Computed values

Ca2PI (R-3m), -1.6% biaxial strain in the (11-20) plane / DFT (PBEsol) / lowest Γ-point phonon frequency excluding acoustic modes (imaginary reported as negative) 74.60 cm⁻¹ / direction-averaged lattice contribution to the thermal conductivity at 300 K 2.838 W/mK / lattice thermal conductivity κ_⊥ (normal to c) at 300 K 3.233 W/mK / κ_L,c(300 K) 2.049 W/mK / isotopically pure lattice thermal conductivity κ_pure at 300 K, averaged over x, y and z 2.849 W/mK
CuAu-ordered GaAlAs2 (P-4m2) / DFT (PBEsol) / lowest Γ-point phonon frequency excluding acoustic modes (imaginary reported as negative) 81.07 cm⁻¹ / direction-averaged lattice contribution to the thermal conductivity at 300 K 34.64 W/mK / lattice thermal conductivity κ_⊥ (normal to c) at 300 K 36.31 W/mK / κ_L,c(300 K) 31.30 W/mK / isotopically pure lattice thermal conductivity κ_pure at 300 K, averaged over x, y and z 35.08 W/mK [measured: Al0.5Ga0.5As (alloy, F-43m): thermal conductivity 11 W/(m K) (alloy)]
AgCuPt (F-43m) / r2SCAN meta-GGA / lowest Γ-point phonon frequency excluding acoustic modes (imaginary reported as negative) 137.2 cm⁻¹ / electron-phonon coupling constant λ 0.130 / electron mean free path λ (300 K) 25.16 nm
NbTa3 (P4/mmm) / PET-MAD-S 1.6 (machine-learned potential) / lowest Γ-point phonon frequency excluding acoustic modes (imaginary reported as negative) 85.56 cm⁻¹
fluorite-type PtAl2 (Fm-3m) / AM05 / lowest Γ-point phonon frequency excluding acoustic modes (imaginary reported as negative) 242.1 cm⁻¹
antifluorite Rb2S (Fm-3m), -1.2% biaxial strain in the (110) plane / DFT (PBEsol) / lowest Γ-point phonon frequency excluding acoustic modes (imaginary reported as negative) 83.31 cm⁻¹ / direction-averaged lattice contribution to the thermal conductivity at 300 K 2.800 W/mK / isotopically pure lattice thermal conductivity κ_pure at 300 K, averaged over x, y and z 2.816 W/mK
A15 V3Ir (Pm-3n) / DFT (PBEsol) / lowest Γ-point phonon frequency excluding acoustic modes (imaginary reported as negative) 136.8 cm⁻¹ / electron-phonon coupling constant λ 0.329 / electron mean free path λ (300 K) 5.479 nm
In2GaAs3 (P-3m1) / DFT (PBEsol) / lowest Γ-point phonon frequency excluding acoustic modes (imaginary reported as negative) 41.64 cm⁻¹